First-principles data

crystal; space group; method; energy difference ΔE with respect to the R3̄c phase [meV per atom]
Lu2Se3; C2/c; r2SCAN+SOC; -4.73